Calculated properties

formula, symmetry, system, functional, remark, result
TaN(101̄0) [P6̄m2] on tetragonal Ba₂SnO₄(001), -, -, r²SCAN+rVV10, this method failed a lab check: work of separation, work of separation 0.72 J/m²
AuRu₄Sc₅, "P4/mmm, tetragonal", -, DFT (r2SCAN), -, states at the Fermi level per eV per atom of its element (Sc 3d) 0.40; states at the Fermi level per eV per atom of its element (Ru 4d) 0.33; states at the Fermi level per eV per atom of its element (Au 5d) 0.033
Br₆Cs₂NaYb, "Fm3̄m, cubic", -, r²SCAN+rVV10, -, "sizes of spin moments (with spin-orbit coupling, Yb) 0.75 μB"
ClLuO₄W, "P1̄, triclinic", -, DFT (r2SCAN), -, mean Bader basin volume (Lu) 12.1 Å³; mean Bader basin volume (W) 11.1 Å³; mean Bader basin volume (O) 15.8 Å³; mean Bader basin volume (Cl) 29.9 Å³
Al₆FeGa₂, "P1̄, triclinic", "wavelength: 555, thickness: 10", "r²SCAN, for the best-conducting or the mean polarisation", -, energy of the lowest plasmon for the best-conducting or the mean polarisation 15.91 eV
B₈LiTa₃, "P6/mmm, hexagonal", -, DFT (r2SCAN), -, "share of the positive part of the expansion at 300 K that modes with a negative Grüneisen parameter cancel, by r2SCAN 0.00 %; mean linear thermal expansion at 300 K in the full quasi-harmonic approximation by r2SCAN 7.9 10⁻⁶/K"
TlMnTeO6, P312, -, DFT (r2SCAN), -, nearest neighbours (Mn–O) 1.90 Å; nearest neighbours (Te–O) 1.94 Å; nearest neighbours (Tl–O) 2.47 Å
ThAs2, Pnma, -, r²SCAN with spin–orbit coupling, "The undoped crystal's own electrons and holes change the coefficient by 10 μV/K or more up to 10²⁰ per cm³ at 300 K, up to 10²⁰ at 600 K and up to 10²⁰ at 900 K, and the second set's often at heavier doping and lower temperature too. Those values hang on the overlap, and on giving electrons and holes the same relaxation time. r2SCAN can close a real gap. HSE06 gives these bands no gap", "undoped Seebeck coefficient (a, 300 K) 3 μV/K; undoped Seebeck coefficient (a, 600 K) -8 μV/K; undoped Seebeck coefficient (a, 900 K) -15 μV/K; undoped Seebeck coefficient (b, 300 K) 40 μV/K; undoped Seebeck coefficient (b, 600 K) 56 μV/K; undoped Seebeck coefficient (b, 900 K) 48 μV/K"
Al₅AsInN₅, "Cm, monoclinic", -, PET-OMat-S (machine-learned potential), -, volume 13.1 Å³/atom
Fe₂Ni₅V, "Fmm2, orthorhombic", -, DFT (r2SCAN), -, nearest neighbours (Ni–Ni) 2.45 Å; nearest neighbours (Fe–Ni) 2.49 Å; nearest neighbours (V–Ni) 2.49 Å
Tl5UTe5, P-1, -, r²SCAN+rVV10, -, volume 37.0 Å³/atom
Al₄InTe₇, "Pmn2₁, orthorhombic", -, r²SCAN+rVV10, -, formation energy -0.44 eV/atom
Ba₂PdZn, "Amm2, orthorhombic", -, r²SCAN+rVV10, -, net magnetic moment 0.00 μB/atom
Br₄KPdRb, "Pmmm, orthorhombic", shear strain of +1.12% between the [001] and [100] directions, DFT (r2SCAN), -, lowest optical phonon at the zone centre (negative if imaginary) 50.55 cm⁻¹; mean electronic relative permittivity 2.895; long-wavelength refractive index (mean over directions) 1.702
MnSnSr, "P4/nmm, tetragonal", temp. 600 K, DFT (r2SCAN), -, cubic forces at classical thermal displacements percent of harmonic 28; four phonon percent of heat carrying phonons scattering 14; tunnelling percent of conductivity 5
Ir₃Rh₂V₃, "Immm, orthorhombic", -, DFT (r2SCAN), -, volume 13.7 Å³/atom
"tetragonal ZnGeAs₂(100)/tetragonal AlInAs₂(001) [zincblende (100)], coincidence cell 3", -, -, r²SCAN+rVV10 with HSE06 band edges, not checked against measurements, valence offset (film less substrate) 0.36 eV; conduction offset (film less substrate) -0.01 eV
a-O₀.₆₆₆₇Ti₀.₃₃₃₃, -, point defect Cu_Ti, hybrid DFT (HSE06), this method missed its lab check; a learned potential made the glass, standard deviation over sites of the vertical level above valence band (charge -1 to -2) 0.07 eV; standard deviation over sites of the vertical level above valence band (charge -2 to -1) 0.08 eV; standard deviation over sites of the vertical level above valence band (charge -3 to -2) 0.36 eV
P-421c Pd4S(001) on P63/mmc AlTi4N3(0001), -, -, r²SCAN+rVV10, -, work of separation 5.12 J/m²; shortest distance across 2.53 Å; contact potential -0.211 eV
CN₂Nb₃, "R32, rhombohedral", -, r²SCAN+SOC, -, density of states within about 0.4 eV of the Fermi level 0.352 states/eV per atom
Hf3SbN, Cmcm, -, DFT (r2SCAN), -, shear modulus 78 GPa; Young's modulus 201 GPa
CeCuPbSe₄, "P2₁/m, monoclinic", -, DFT (r2SCAN), -, "electrons per atom (filled shells, Pb 6s) 1.9; band centre from the Fermi level (filled shells, Pb 6s) -7.61 eV; electrons per atom (filled shells, Pb 6p) 1.5; electrons per atom (filled shells, Ce 5d) 2.0; electrons per atom (filled shells, Ce 4f) 1.1; band centre from the Fermi level (filled shells, Ce 4f) -0.64 eV"
Al₄C₂SSe, "I4̄, tetragonal", free holes, HSE06 with spin–orbit coupling, -, highest power factor over relaxation time (300 K) 24 ×10¹⁰ W/(m K² s); highest power factor over relaxation time (600 K) 68 ×10¹⁰ W/(m K² s); highest power factor over relaxation time (900 K) 110 ×10¹⁰ W/(m K² s)
SnTi₂, "P6₃/mmc, hexagonal", -, hybrid DFT (HSE06), -, lowest optical phonon at the zone centre (negative if imaginary) 73.45 cm⁻¹